First-principles data

| compound | space group | case | functional | remark | result |
|---|---|---|---|---|---|
| rhombohedral ZnBeTe<sub>2</sub> | R3m | - | hybrid DFT (HSE06) | - | calculated energy band gap 2.6 eV |
| monoclinic Si<sub>2</sub>TeSe<sub>2</sub> | Cc | - | r2SCAN+rVV10 | - | mean atomic volume 33 Å3/atom |
| orthorhombic Ti<sub>3</sub>CrRh<sub>2</sub> | Cmmm | - | DFT (r2SCAN) | metallic, and in good metals electrons carry most of the heat | ratio of bulk modulus to shear modulus 2.36; longitudinal wave velocity 6.35 km/s; transverse sound velocity 3.31 km/s; mean acoustic wave velocity 3.70 km/s; θ<sub>D</sub> 454 K; κ<sub>min</sub> 1.2 W/m-K |
| C12H16N6Zn | Fddd | - | r2SCAN+rVV10 | - | 3d-projected electron count per Zn site in the occupied bands 9.9; VBM-referenced center of mass of the occupied Zn 3d partial DOS -5.14 eV; 2p-projected electron count per C site in the occupied bands 2.7; VBM-referenced center of mass of the occupied C 2p partial DOS -5.31 eV; 2p-projected electron count per N site in the occupied bands 4.0; VBM-referenced center of mass of the occupied N 2p partial DOS -4.27 eV |
| tetragonal Mg<sub>4</sub>RhAg | P4/mmm | - | DFT (r2SCAN) | - | minimum Mg–Rh interatomic distance 2.69 angstrom; minimum Mg–Ag interatomic distance 2.83 angstrom |
| cubic Gd<sub>2</sub>Bi<sub>2</sub>O<sub>7</sub> | Fd-3m | - | DFT (r2SCAN) | - | theoretical density 8.65 g/cm³ |
| hexagonal SrPd<sub>3</sub>Au<sub>2</sub> | P6/mmm | - | DFT (r2SCAN) | - | elastic stiffness C11 159 GPa; elastic stiffness C12 78.3 GPa; elastic stiffness C13 81.4 GPa; elastic stiffness C33 239 GPa; elastic stiffness C44 43.1 GPa |
| monoclinic Sc<sub>3</sub>Zr<sub>2</sub>S<sub>8</sub> | C2/m | - | DFT (r2SCAN) | - | DOS(E<sub>F</sub>) 0.22 per eV per atom |
| RuLaBa2O6 | P-1, no. 2 | Ir(Ru) center, substitution level 1/4 | hybrid DFT (HSE06) | not the ground state | calculated E<sub>LUMO</sub> − E<sub>HOMO</sub> 1.235 eV; net magnetic moment of the simulation cell (spin only) 11 μB; max. atomic spin moment m<sub>s</sub> 1.898 μB |
| tetragonal Sr<sub>2</sub>MgRh<sub>4</sub>Ge<sub>3</sub> | P-4m2 | - | DFT (r2SCAN) | - | reflectivity (450 nm) 56 %; reflectivity (550 nm) 52 %; reflectivity (633 nm) 57 %; reflectivity (650 nm) 57 % |
| orthorhombic LiMgLa<sub>2</sub>Rh<sub>2</sub>Si<sub>4</sub> | C222 | - | DFT (PBEsol) | - | DOS within ~0.2 eV of E<sub>F</sub> 0.632 states/eV per atom |
| spinel MgIn<sub>2</sub>S<sub>4</sub>(100) grown on orthorhombic Bi<sub>2</sub>GeO<sub>5</sub>(100) | - | - | r2SCAN+rVV10 with HSE06 band edges | - | valence band discontinuity ΔE<sub>v</sub> (positive if higher in the film) 0.861 eV; conduction band discontinuity ΔE<sub>c</sub> (positive if higher in the film) 0.0558 eV |
| monoclinic Na<sub>2</sub>NiCl<sub>2</sub>F<sub>2</sub> | C2/m | - | r2SCAN+U | - | V<sub>zz</sub>(F) 7.18 ×10²¹ V/m²; F-site field-gradient asymmetry parameter 0.05 |
| monoclinic Sr<sub>2</sub>Mg(OH)<sub>6</sub> | P2<sub>1</sub>/c | - | hybrid DFT (HSE06) | - | calculated minimum direct band gap 6.39 eV; calculated E<sub>g</sub>^SOC 6.38 eV |
| orthorhombic Co<sub>6</sub>GaAl<sub>5</sub> | Cmmm | neutral gallium vacancy defect (Vac<sub>Ga</sub>), at the Ga-rich extreme | DFT (r2SCAN) | ends as Co on Ga's site beside a vacancy of Co | unrelaxed formation energy E<sub>f</sub> 3.09 eV; net moment change 2 μB |
| rhombohedral HfTaC<sub>2</sub> | R-3m | - | DFT (r2SCAN) | - | Drude plasma energy ħΩ_p 6.43 eV; v<sub>F</sub>,rms 8.30 ×10⁵ m/s; ρ·λ 10.2 ×10⁻¹⁶ Ω m²; min. plasma freq. 6.31 eV; maximum plasma energy ħω_p 6.66 eV; ρ<sub>0λ</sub> along the best axis 9.50 ×10⁻¹⁶ Ω m² |